DFT results

r2SCAN meta-GGA gives the YCo2Ge2(1 0 3) surface (space group #139) (outermost layer Co, subsurface Ge) a tensile surface stress τ averaged over in-plane directions of 0.4 N/m.
HSE06 hybrid DFT gives interstitial N (N(i)) in amorphous Si36.36N18.18O45.45 (remark: this method failed its lab check in oxides; a learned potential made the glass; HSE06 spreads holes too much in silica) a SD of the (+1/0) level above EV over sites of 0.48 eV, a SD of the (0/-1) level above EV over sites of 0.76 eV and a SD of the (-1/-2) level above EV over sites of 0.84 eV.
r2SCAN meta-GGA gives Mn3Co4Al (space group #229) a crystallographic density Dx of 7.80 g/cm3, an energy above the convex hull of competing phases of 41 meV/atom, an E_coh per atom of 4.25 eV per atom and a Fermi-level density of states of 0.51 per eV per atom.
HSE06 hybrid DFT gives the ScPbIO6(11-20) surface (space group #149) (d_slab = 8.1 Å) (remark: doubtful: it includes the strain energy of another functional's geometry) a surface energy σ of 0.99 J/m^2.
r2SCAN meta-GGA predicts that BaLaBiCuO5 (space group #99) has a V/N of 16.2 Å³ per atom.
r2SCAN+rVV10 predicts that Sr4MnAs4 (space group P42/nmc) has a magnetization M of 0.33 Bohr magnetons per atom.
r2SCAN meta-GGA predicts that ordered ScGa0.8Al0.2 (space group #123) has a CIELAB lightness of 81, an a* (CIELAB colour) of 0.00, a CIELAB b* (+ yellow, − blue) of 2 and a CIE 1976 a,b chroma of 2.
r2SCAN meta-GGA predicts that GeNb2O6 (space group #9) (absolute temperature 300 K) has a lattice heat conductivity of 4.3 W/mK, a κL (isotopically pure) of 4.3 W/mK, a lattice contribution to the thermal conductivity with 100 nm grains of 3.0 W/mK, a lattice component of thermal diffusivity of 1.7 mm²/s, an isochoric heat capacity per unit volume of 2.51 MJ/(m³ K) and a heat-capacity-weighted anharmonic linewidth (% of frequency) of 2.6.
r2SCAN meta-GGA predicts that Ba2PdAu3Zn4 (space group #115) has an electronic density of states at the Fermi level N(EF) of 0.47 per eV per atom.
r2SCAN meta-GGA gives W63Mo37 glass (remark: a learned potential made the glass; some cells are partly ordered) a harmonic vibrational heat capacity per unit mass at 100 K of 0.114 J g⁻¹ K⁻¹, a harmonic vibrational heat capacity per unit mass at 150 K of 0.138 J g⁻¹ K⁻¹, a harmonic vibrational heat capacity per unit mass at 200 K of 0.149 J g⁻¹ K⁻¹, a harmonic vibrational heat capacity per unit mass at 250 K of 0.154 J g⁻¹ K⁻¹, a harmonic vibrational heat capacity per unit mass at 300 K of 0.157 J g⁻¹ K⁻¹ and a harmonic vibrational heat capacity per unit mass at 400 K of 0.160 J g⁻¹ K⁻¹.
r2SCAN meta-GGA gives Zr6Rh16Si7 (space group #225) a CIELAB lightness of 80, an a* (CIELAB colour) of -3, a CIELAB b* (+ yellow, − blue) of 0.00 and a CIE 1976 a,b chroma of 3.
r2SCAN meta-GGA predicts that ordered Hf0.5Zr0.5O2 (space group #14) has a V/N of 12.7 Å³ per atom.